{"compound": "Mg4Ir2SnSi", "space_group": "P-6m2", "method": "DFT-r2SCAN", "real dielectric function ε1(633 nm)": 1.6, "optical dielectric constant (imaginary part, 633 nm)": 15}